First-principles data

* CoRhIr2 [C2/m]: r2SCAN energy above hull 24 meV/atom, cohesive energy 6.10 eV/atom, states at Fermi level 0.95 per eV per atom, unenhanced Sommerfeld coefficient 9.00 mJ/(mol K²), density 16.89 g/cm³, formation energy with spin-orbit coupling -0.007 eV/atom
* CaAg₂Au₄Ga [#166]: r2SCAN energy above hull 118 meV/atom, cohesive energy 3.33 eV/atom, states at Fermi level 0.25 per eV per atom, unenhanced Sommerfeld coefficient 4.72 mJ/(mol K²), density 12.45 g/cm³, formation energy with spin-orbit coupling -0.288 eV/atom